Calculated properties

AgNiVO4 (space group Pnma, no. 62)
functional: r²SCAN+U
volume of the conventional unit cell (Z = 4): 327.3 Å³

MnFe6(PO4)8 (space group Pm, no. 6)
functional: r²SCAN+U
unit cell volume: 540.0 Å³
number of formula units Z: 1